According to r²SCAN, AgZn2GaS4 (I-42m) has a unit cell volume (Z = 2) of 328.1 Å³.
According to r²SCAN+rVV10, CF₈Sn (P2₁/c) has a unit cell volume of 1018 Å³ and a number of atoms in the cell of 80.
According to WC, VTa intermetallic (Cmmm) has a unit cell volume (Z = 2) of 62.12 Å³ and a volume per atom of 15.53 Å³.
At the r²SCAN+rVV10 level, yttrium aluminum carbide (Y₃AlC₃) (Pmma) shows a unit cell volume of 249.6 Å³ and a number of formula units Z of 2.
At the HSE level, TiTaCu intermetallic (P4/nmm) shows a unit cell volume (6 atoms) of 93.66 Å³.
According to WC, Al₂Cu intermetallic (P4/mmm) has a unit cell volume of 47.88 Å³, a number of atoms in the cell of 3 and a volume per atom of 15.96 Å³.
At the PET-MAD-S 1.6 (machine-learned potential) level, potassium calcium cadmium antimonide (K₂CaCdSb₂) (P4̄m2) shows a unit cell volume of 208.0 Å³ and a number of formula units Z of 1.
According to r²SCAN+rVV10, BiClS (P3̄m1) has a unit cell volume of 168.1 Å³, a number of formula units Z of 2 and a volume per atom of 28.01 Å³.